Simulation summary

Crystal & Space group & Functional & Result \\
\hline
AlIn$_3$N$_4$ & Pm & r2SCAN+SOC & conventional cell volume 113.2 Å³; number of formula units Z 1 \\
SnCoNiO$_5$ & P$\bar{1}$ & r2SCAN+U+rVV10 & unit cell volume 320.3 Å³; number of formula units Z 4 \\